Computed values

Crystal; Space group; Method; Largest linear electro-optic coefficient [pm/V]; (n³r)_max [pm/V]; Largest n³r divided by the dielectric constant along the field [pm/V]
ZnHgMg₂Se₄; I4̄2m; r2SCAN and r2SCAN+rVV10; 5.27; 78.6; 8.04